Computed values

[r2SCAN] orthorhombic yttrium cobalt hydride YCoH3 (space group Cmcm, No. 63): total magnetic moment = 0.00 μB per formula unit